DFT results

ZnScInO4 (Imma) by DFT (r2SCAN) => formation enthalpy -2.45 eV/atom
SrHgO₂ (strontium mercury oxide) (P6₃/mmc) by MACE-MPA-0 (machine-learned potential) => formation enthalpy -1.83 eV/atom